First-principles data

DFT-r2SCAN run on Li3GaSiO5 (space group Pna2_1) (remark: signs depend on the cell's orientation) finished: piezo constant e15 = -0.24 C m⁻², piezo constant e24 = -0.26 C m⁻², piezo constant e31 = -0.37 C m⁻², piezo constant e32 = -0.39 C m⁻², piezo constant e33 = 1.02 C m⁻²